compound; space group; functional; result
K6PdTe2; Immm; r²SCAN; high-frequency dielectric constant 3.97
CaCuP; P63/mmc; HSE; "high-frequency dielectric constant 9.94; lowest zone-center optical phonon frequency 102 1/cm; highest Γ-point phonon frequency including LO–TO splitting 330 1/cm"
BNT; R3; HSE; "high-frequency dielectric constant 5.32; lowest zone-center optical phonon frequency 80 1/cm; highest Γ-point phonon frequency including LO–TO splitting 853 1/cm"
Y2Zr3O9; P1; r²SCAN; "high-frequency dielectric constant 4.48; lowest zone-center optical phonon frequency 78 1/cm; highest Γ-point phonon frequency including LO–TO splitting 801 1/cm; average polar-mode frequency ⟨ω⟩ 133 1/cm"